Calculated properties

CaMn2N2 in I4/mmm
functional: r2SCAN meta-GGA
ρ: 4.72 g/cm³
formation energy with respect to competing phases: 199 meV per atom
cohesion energy: 4.22 eV/atom

K2OsNbO6 in Fm-3m
functional: r2SCAN meta-GGA
ρ: 6.20 g/cm³
cohesion energy: 5.46 eV/atom

KLiZnO2 in Pnma
functional: r2SCAN meta-GGA
ρ: 3.50 g/cm³
formation energy with respect to competing phases: 49 meV per atom
cohesion energy: 3.58 eV/atom

Ag2HgBr4 in Fd-3m
functional: r2SCAN+rVV10
ρ: 6.18 g/cm³
formation energy with respect to competing phases: 25 meV per atom
cohesion energy: 2.31 eV/atom